First-principles data

- NbPd2Ge3 (Pmc21): r²SCAN Pd–Ge nearest-neighbor distance 2.50 Å, Nb–Ge nearest-neighbor distance 2.62 Å
- ordered AlSe$_{0.25}$S$_{0.75}$ (#8): r2SCAN+D3(BJ) (remark: doubtful: it includes the strain energy of another functional's geometry) formation energy per atom -0.99 eV atom⁻¹
- Nb(110) on PbO(001) (litharge structure): r2SCAN+rVV10 (remark: this method failed its lab check) interfacial cleavage energy 0.80 J m⁻², metal–substrate work of adhesion W$_a$ (not exceeding 2σ_metal) 0.80 J m⁻², contact angle θ 133 °
- B$_5$N$_3$PAs (#44), at 8 gigapascals: HSE computed band gap 1.22 eV
- AgSbAsF$_{12}$ (#1): HSE06+D3(BJ) average volume per atom 14.2 Å³ per atom
- SrNiCuSi (R3m): r²SCAN elastic tensor component C$_{11}$ 191 GPa, elastic tensor component C$_{12}$ 64.0 GPa, elastic tensor component C$_{13}$ 25.9 GPa, elastic tensor component C$_{33}$ 125 GPa, elastic tensor component C$_{44}$ 16.1 GPa, elastic tensor component C$_{14}$ 0.0 GPa
- tantalum chromium ruthenium boride Ta$_2$CrRu$_5$B$_2$ (#127): r²SCAN Ta-site V$_{zz}$ 11.0 ×10²¹ V/m², electric field gradient asymmetry η at the tantalum nucleus 0.81, modulus of the tantalum nuclear quadrupole coupling e²Qq/h 840 MHz, highest-frequency Ta NQR line 167 MHz, Cr-site V$_{zz}$ 1.69 ×10²¹ V/m², electric field gradient asymmetry η at the chromium nucleus 0.00
- HfTaMn2 (P4/mmm): PBEsol+DMFT largest persistent d-electron local moment in the paramagnet 0.265 μ_B, largest instantaneous d-shell moment m$_{inst}$ 1.826 μ_B, quasiparticle mass enhancement 1.339